First-principles data

Na2MnZr2Se6 in C2/m; r2SCAN+rVV10; magnetic moment per formula unit 0.00 μB